{"compound": "orthorhombic Sr2CuO3", "space_group": "Immm, #71", "method": "PBEsol+DMFT", "electronic heat capacity coefficient [mJ/(mol K²)]": 2.736}